Calculated properties

[r2SCAN+rVV10] orthorhombic Rb2AuVSe4 (Fddd, No. 70): nearest neighbours (V–Se) = 2.31 Å, nearest neighbours (Au–Se) = 2.57 Å, nearest neighbours (Rb–Se) = 3.40 Å
[r2SCAN+rVV10 shifted to the HSE06 gap] monoclinic C21H14N2O3 (P21, No. 4): onset of direct absorption at 1 per μm = 3.69 eV, theoretical onset above band gap = 0.06 eV, onset of direct absorption at 10 per μm = 3.69 eV, direct absorption at 589 nm = 0.00 per μm, efficiency of an ideal solar cell 0.5 μm thick by direct absorption = 0.6 %